Simulation summary

Q: What does DFT (PBEsol) give for Mn₂Co₃Si (Cmmm)?
A: The unit cell volume (24 atoms) is 261.5 Å³ and the volume per atom is 10.90 Å³.

Q: What does MACE-MPA-0 (machine-learned potential) give for CaSnF6 (R-3) (remark: doubtful)?
A: The unit cell volume (hexagonal axes, 24 atoms) is 469.8 Å³.

Q: What does AM05 give for TiO₂-II?
A: The unit cell volume (Z = 4) is 122.4 Å³.

Q: What does hybrid DFT (HSE06) give for SrMg₂InGa (Fmm2)?
A: The unit cell volume is 526.6 Å³, the number of formula units Z is 4 and the volume per atom is 26.33 Å³.